Computed values

SCAN run on barium magnesium silver silicide BaMgAg2Si (#119), on the lattice of BaMgAg2Al finished: density of states within about 0.2 eV of the Fermi level = 0.434 states/eV per atom
DFT (r2SCAN) run on K-Na-Au compound KNa6Au4 (#187) finished: unscreened plasma energy of free electrons = 3.13 eV, least unscreened plasma energy over polarisations = 3.01 eV, lowest plasmon = 7.38 eV, plasmonic quality −ε1/ε2 at 633 nm = 0.35, sunlight absorbed by an opaque piece = 46 %, daylight through a 10 nm film = 52 %
a calculation of effective masses (r²SCAN on HSE06's structure, without spin-orbit coupling) run on BeBr4Se4Zn5 (#111) finished: distance from the electrons' edge to the other spin's = 0.00 eV, electrons' distance to the next band at their edge = 1.01 eV, holes' least distance to the next band, among the states near their edge = 0.00 eV, hole mass in the lightest direction = 0.98 mₑ, distance from the holes' edge to the other spin's = 0.00 eV, holes' distance to the next band at their edge = 0.00 eV
DFT (r2SCAN) run on Sc4Rh7Ge6 (Im-3m) finished: volume = 16 Å³ per atom
DFT (PBEsol) run on yttrium zirconium arsenide Y2ZrAs3 (#139) finished: lowest optical phonon at the zone centre (negative if imaginary) = 81.59 cm⁻¹
SevenNet-0 (machine-learned potential) run on Y-W compound Y2W (#139), at 8 GPa (remark: without LO-TO splitting) finished: top optical phonon = 164 cm⁻¹
PET-OMat-S (machine-learned potential) run on lithium strontium silver phosphide LiSr2AgP2 (#51) finished: energy relative to the P-6m2 order = 0.342 meV/atom
r²SCAN+U run on rubidium calcium plutonium chloride RbCaPuCl6 (#163) finished: energy of formation = -2.5 eV per atom
DFT (r2SCAN) run on Ag4GaAl7 (P-3m1) finished: unscreened plasma energy of free electrons = 6.83 eV, least unscreened plasma energy over polarisations = 5.03 eV, lowest plasmon = 12.91 eV, plasmonic quality −ε1/ε2 at 633 nm = 1.2, sunlight absorbed by an opaque piece = 18 %, daylight through a 10 nm film = 14 %
r²SCAN+rVV10 run on rubidium silver plutonium sulfide Rb2Ag2PuS4 (#12) finished: nearest neighbours (Ag–S) = 2.51 Å, nearest neighbours (Pu–S) = 2.72 Å, nearest neighbours (Rb–S) = 3.34 Å
r²SCAN+rVV10 shifted to the HSE06 gap run on C14H15N3O5S2 (P1) finished: onset of direct absorption at 1 per μm = 3.20 eV, computed onset above band gap = 0.28 eV, onset of direct absorption at 10 per μm = 4.27 eV, direct absorption at 589 nm = 0.00 per μm, efficiency of an ideal solar cell 0.5 μm thick by direct absorption = 2.1 %
DFT (r2SCAN) run on Mg-Ag-Au compound Mg2Ag2Au3 (#12) finished: shear modulus = 34.5 GPa, Young's modulus = 93.0 GPa, Poisson ratio = 0.35, density = 11.6 g/cm³, hydrostatic bulk modulus = 102 GPa, universal anisotropy index = 1.1